Calculated properties

CuF6Sn in P-1 was studied in r2SCAN meta-GGA, where its √⟨u_a²⟩ of Cu at 298 K equals 0.094 Å, its rms displacement u_rms of Cu along [010] at T = 298 K equals 0.103 Å, its 298 K rms displacement ⟨u_c²⟩^(1/2) of copper atoms equals 0.087 Å, its √⟨u_a²⟩ of Sn at 298 K equals 0.091 Å, its rms displacement u_rms of Sn along [010] at T = 298 K equals 0.098 Å and its 298 K rms displacement ⟨u_c²⟩^(1/2) of tin atoms equals 0.085 Å.